CsCuSc2S4 [Cmcm] by r²SCAN -> centroid of the occupied S 3p PDOS (E_VBM = 0) -3.12 eV